monoclinic Ag2 Ge1 Hg1 Se1 Te3 (space group Cm) was studied in r2SCAN+rVV10, where its nearest neighbours (Ge–Se) equals 2.37 Å, its nearest neighbours (Ag–Se) equals 2.59 Å, its nearest neighbours (Ge–Te) equals 2.62 Å and its nearest neighbours (Hg–Te) equals 2.81 Å.

Tm<sub>Ca</sub> in orthorhombic Ca1 Ge1 Mg1 (space group Pnma) (at the allowed chemical potentials that minimize its formation energy) was studied in r2SCAN with HSE06 band edges (remark: further charges may be stable), where its formation energy with Fermi level in mid gap equals 0.40 eV.

monoclinic Ca2 Li1 N3 Si1 (space group P2<sub>1</sub>/c) was studied in r2SCAN, where its elastic constant (C46) equals -9.6 GPa.

orthorhombic Pt6 Sc5 Zr1 (space group Immm) was studied in r2SCAN, where its wavelength (dip in reflectance) equals 450 nm and its reflectance (dip in reflectance) equals 14 %.

orthorhombic Hf2 O8 Si1 Ti1 (space group Cmm2) (-1% (001) biaxial strain) was studied in PBEsol (remark: doubtful), where its mean electron mass equals 1.45 electron masses.

Within HSE06 + spin-orbit coupling, negative charge carriers (e⁻) in orthorhombic S1 Si1 (space group Cmc2<sub>1</sub>) is found to have a Seebeck coefficient at 300 K (doping 1e+18 per cm³) of -432 μV/K, a Seebeck coefficient at 300 K (doping 1e+19 per cm³) of -240 μV/K and a Seebeck coefficient at 300 K (doping 1e+20 per cm³) of -92 μV/K.

Within r2SCAN + spin-orbit coupling, monoclinic Ge1 Sc4 Te4 (space group C2/m) (remark: The undoped crystal's own electrons and holes change the coefficient by 10 μV/K or more up to 10²⁰ per cm³ at 300 K, up to 10²⁰ at 600 K and up to 10²⁰ at 900 K, and the second set's often at heavier doping and lower temperature too. Those values, of which some even have their sign reversed, hang on the overlap, and on giving electrons and holes the same relaxation time. r2SCAN can close a real gap. HSE06 gives these bands no gap) is found to have a undoped Seebeck coefficient (third, 300 K) of -14 μV/K, a undoped Seebeck coefficient (third, 600 K) of -18 μV/K and a undoped Seebeck coefficient (third, 900 K) of -16 μV/K.

orthorhombic Ag1 Al3 Ca1 (space group Cmcm) was studied in r2SCAN, where its energy of formation equals -0.30 eV per atom.

Si2CN4 (space group Aea2) (-2.4% uniaxial strain along [100]) was studied in LMBJ, where its calculated band gap equals 6.04 eV.

Within HSE06, MgScRhPt (space group F-43m) is found to have a bulk modulus of 143 GPa.

Within r2SCAN, ScAgSe2 (space group C2/m) is found to have a volume of 23.7 Å³ per atom.

Fe<sub>68</sub>Co<sub>19</sub>Y<sub>13</sub> metallic glass was studied in r2SCAN (remark: a learned potential made the glass), where its harmonic heat capacity (100 K) equals 0.242 J/(g K), its harmonic heat capacity (150 K) equals 0.316 J/(g K), its harmonic heat capacity (200 K) equals 0.352 J/(g K), its harmonic heat capacity (250 K) equals 0.371 J/(g K), its harmonic heat capacity (300 K) equals 0.383 J/(g K) and its harmonic heat capacity (400 K) equals 0.394 J/(g K).

Within r2SCAN+rVV10, Sn3O4F4 (space group Pbcn) is found to have an energy of formation of -2.25 eV per atom.

Within r2SCAN, rhombohedral B2 O6 Sr3 (space group R-3c) is found to have a rms displacement along one axis (B, 0 K) of 5.5 pm, a rms displacement along one axis (B, 300 K) of 9.1 pm, a rms displacement along one axis (O, 0 K) of 6.1 pm, a rms displacement along one axis (O, 300 K) of 10.6 pm, a rms displacement along one axis (Sr, 0 K) of 4.1 pm and a rms displacement along one axis (Sr, 300 K) of 9.4 pm.

Within MS1, tetragonal Al2 Co1 Ir1 (space group P4/mmm) (+3% (001) biaxial strain) is found to have a volume of 12.9 Å³ per atom.

Within r2SCAN, La3Zn4Si4 (space group Immm) is found to have an electrons per atom (filled shells, Si 3p) of 3.4 and a band centre from the Fermi level (filled shells, Si 3p) of -2.95 eV.

Within r2SCAN+rVV10 shifted to the HSE06 gap, rhombohedral Cl1 Cu1 P1 (space group R-3m) is found to have a calculated onset above band gap of 0.67 eV, an onset of direct absorption at 10 per μm of 1.59 eV, a direct absorption at 589 nm of 13 per μm and an efficiency of an ideal solar cell 0.5 μm thick by direct absorption of 13.6 %.

Tb<sub>Sr</sub> in matlockite-type SrClF (at the allowed chemical potentials that minimize its formation energy) was studied in r2SCAN with HSE06 band edges (remark: further charges may be stable), where its formation energy with Fermi level at valence band top (charge +1) equals -5.15 eV and its formation energy with Fermi level at valence band top (charge -1) equals 9.22 eV.

tetragonal Al1 Br4 Cu1 (space group P-42c) was studied in r2SCAN+rVV10, where its quadrupole coupling size (Al) equals 0.615 MHz, its highest NQR line (Al) equals 0.163 MHz, its field gradient Vzz (Br) equals 25.6 ×10²¹ V/m², its field gradient's asymmetry (Br) equals 0.81, its quadrupole coupling size (Br) equals 191 MHz and its highest NQR line (Br) equals 106 MHz.

Within PBEsol, at the ground state's structure, Sr2LaAlO5 (space group Ima2) (site: Sr2) is found to have an estimated depth of Ce³⁺'s 5d level below the conduction band of 0.86 eV.

cubic La3 Tl1 (space group Pm-3m) was studied in r2SCAN, where its absorption of a small sphere in water (400 to 700 nm) equals 19 μm²/μm³ and its absorption of a small sphere in water (700 to 1350 nm) equals 3.9 μm²/μm³.

Within r2SCAN, Zn<sub>In</sub> in tetragonal Au5 Ge1 In1 (space group P4/mmm) (1 out of 4) is found to have a lattice constant a of 4.359 Å, a lattice constant c of 6.842 Å, a mean distance from the doped site to its 12 nearest neighbours of 2.902 Å and a change in volume per atom of -1.232 %.

Within DD-RSH-CAM, LiSb3O4Br2 (space group Amm2) (on the lattice of LiSb3O4Cl2) is found to have a calculated smallest direct gap of 3.930 eV.

CuZrO3 (space group Pc) was studied in r2SCAN, where its net moment equals 0.00 μB per atom.

Within r2SCAN, orthorhombic Al1 Ba1 Ga2 (space group Pnma) is found to have an electrons per atom (filled shells, Al 3p) of 2.1 and a band centre from the Fermi level (filled shells, Al 3p) of -3.24 eV.

Within r2SCAN+rVV10, a film of hexagonal BN(0001) on hexagonal MoS<sub>2</sub>(0001) is found to have a work of separation of 0.37 J/m², a shortest distance across of 3.22 Å and an interface dipole of -0.21 eV.

V<sub>Dy</sub> in hexagonal Ag1 Dy3 Ge1 S7 (space group P6<sub>3</sub>) was studied in HSE06 (remark: 4f levels left out), where its transition level above valence band (-1/-3) equals 1.06 eV and its transition level below conduction band (-1/-3) equals 1.86 eV.

orthorhombic Bi3 Sr2 (space group Pnna) was studied in HSE06 + spin-orbit coupling, where its undoped conductivity over relaxation time (a, 300 K) equals 25 ×10¹⁸ per Ω m s, its undoped conductivity over relaxation time (a, 600 K) equals 25 ×10¹⁸ per Ω m s, its undoped conductivity over relaxation time (a, 900 K) equals 26 ×10¹⁸ per Ω m s, its undoped conductivity over relaxation time (b, 300 K) equals 190 ×10¹⁸ per Ω m s, its undoped conductivity over relaxation time (b, 600 K) equals 190 ×10¹⁸ per Ω m s and its undoped conductivity over relaxation time (b, 900 K) equals 190 ×10¹⁸ per Ω m s.

Within r2SCAN+rVV10, BeHfTe (space group Cmcm) is found to have a volume of 20.0 Å³ per atom.

monoclinic Ca4 Hf4 O11 (space group Pm) was studied in r2SCAN + spin-orbit coupling, where its valence spin splitting equals 0.00 meV, its valence spin splitting coefficient α equals 0.12 eV Å, its conduction spin splitting equals 0.00 meV and its conduction spin splitting coefficient α equals 0.06 eV Å.

orthorhombic Ge1 La3 Se2 (space group Immm) was studied in r2SCAN+rVV10, where its bulk modulus equals 69 GPa.

Within r2SCAN-L, rhombohedral Al2 B1 Ga2 Sb5 (space group R3m) is found to have a density of states within about 0.2 eV of the Fermi level of 0.033 states/eV per atom.